1. AsGe₂S₂ (#12): hybrid DFT (HSE06) calculated band gap 1.36 eV
2. cubic Rb2GeF6 (Fm-3m): DFT (r2SCAN) net moment 0.00 μB per atom